Computed values

Compound	Symmetry	Functional	Result
orthorhombic LiMg14Hf	Amm2	DFT (r2SCAN)	cell volume 711.2 Å³; number of atoms in the cell 32
B3 MgTe	-	optB88-vdW	unit cell volume (8 atoms) 271.5 Å³; volume per atom 33.94 Å³
rhombohedral Sn3GeBr8	R-3m	r²SCAN+rVV10	unit-cell volume (hexagonal axes) 1181 Å³; number of formula units Z 3
ZrAuNi4	F-43m	SevenNet-0 (machine-learned potential)	unit-cell volume 320.9 Å³; number of formula units Z 4
orthorhombic In2Al3P4Sb	Imm2	WC	volume of the conventional unit cell (20 atoms) 477.9 Å³; volume per atom 23.89 Å³
tetragonal FeF4	I4_1/amd	DFT (r2SCAN)	unit-cell volume (40 atoms) 552.4 Å³
tetragonal YRhP	I4_1md	DFT (r2SCAN)	unit cell volume (Z = 4) 221.6 Å³
rhombohedral NiCoO2	R-3m	DFT-PBEsol	cell volume (hexagonal axes) 111.6 Å³; number of formula units Z 3
K2NiF4-type Ca2SiO4	-	DFT (r2SCAN)	cell volume (14 atoms) 148.9 Å³
orthorhombic Cs2AgNbTe4	Fddd	r²SCAN+rVV10	volume of the unit cell (Z = 8) 2568 Å³
tetragonal Ag4PaF10	I4/m	DFT (r2SCAN)	cell volume V 439.5 Å³; number of formula units Z 2
CaLaZnGe	F-43m	DFT (r2SCAN)	cell volume (Z = 4) 401.6 Å³
DyFeC2	Amm2	DFT (r2SCAN)	cell volume (Z = 2) 98.72 Å³; volume per atom 12.34 Å³
hexagonal Li3As	P6_3/mmc	PET-OMat-S (machine-learned potential)	cell volume V 128.6 Å³; number of formula units Z 2
L12 La3In	Pm-3m	DFT (r2SCAN)	cell volume (4 atoms) 130.7 Å³
orthorhombic Hf2Ag3B3	Cmcm	DFT (r2SCAN)	unit cell volume (160 atoms) 2149 Å³